First-principles data

[DFT-PBEsol] orthorhombic Mn2C in Pnnm, #58: cell volume = 55.75 Å³, number of formula units Z = 2
[MACE-MPA-0 (machine-learned potential)] TaPO5 in P4/nmm: cell volume (Z = 2) = 171.5 Å³, volume per atom = 12.25 Å³
[DFT-PBEsol] orthorhombic TaTi2IrO8 in Pmmm, #47: cell volume = 129.9 Å³, number of atoms in the cell = 12, volume per atom = 10.82 Å³
[BLYP] B2 PtAl: cell volume = 31.26 Å³, number of formula units Z = 1
[DFT-r2SCAN] Ca5Pt2Au in I4/mcm: cell volume (Z = 4) = 840.6 Å³
[DFT-PBEsol] orthorhombic Mn3AlB4 in Pmmm, #47: cell volume (8 atoms) = 66.10 Å³
[r2SCAN+U] rhombohedral Sr4Fe3SnO12 in R-3, #148: cell volume (hexagonal axes) = 1434 Å³, number of atoms in the cell = 120
[DFT-r2SCAN] orthorhombic ScHf2N in Cmmm, #65: cell volume = 141.8 Å³, number of formula units Z = 2
[AM05] Sc2AgSn in Fm-3m: cell volume (Z = 4) = 328.9 Å³, volume per atom = 20.55 Å³
[r2SCAN+D3(BJ)+SOC] trigonal ScAu2AgGa2 in P-3m1, #164: cell volume (6 atoms) = 103.3 Å³
[r2SCAN+SOC] cubic Na3VTe4 in P-43m, #215: cell volume = 428.1 Å³, number of atoms in the cell = 8
[PET-OMAD-S+D3(BJ) (machine-learned potential)] Cs2AgSbCl6 double perovskite in Fm-3m: cell volume (Z = 4) = 1137 Å³
[DFT-r2SCAN] TiTaCu in P4/nmm: cell volume (6 atoms) = 92.82 Å³
[DFT-PBEsol] trigonal BAlAsSb in P3m1, #156: cell volume = 81.81 Å³, number of formula units Z = 1
[DFT-r2SCAN] Cs2TlSrBr5 in Ima2: cell volume = 1692 Å³, number of atoms in the cell = 36
[PET-OMAD-S (machine-learned potential)] trigonal Y3C2I in P-3m1, #164: cell volume (Z = 1) = 120.4 Å³, volume per atom = 20.07 Å³